DFT results

DFT (r2SCAN) gives antifluorite CoLi6O4 a unit cell volume (Z = 2) of 194.3 Å³ and a volume per atom of 8.830 Å³.
DFT (PBEsol) predicts that Al4Cu4HfPd4Ti2Zr (space group I-42m) has a volume of the conventional unit cell of 473.2 Å³ and a number of formula units Z of 2.
hybrid DFT (HSE06) gives Ga3Ru2 (space group I4/mmm) a unit cell volume (10 atoms) of 137.4 Å³ and a volume per atom of 13.74 Å³.
r2SCAN+SOC gives As4Ga5P (space group I-4) a conventional cell volume of 444.2 Å³ and a number of formula units Z of 2.